Calculated properties

1. BiMn2O5 (Pbam): r2SCAN meta-GGA stabilization energy of the lowest collinear or noncollinear state relative to the ferromagnet 25 meV per magnetic atom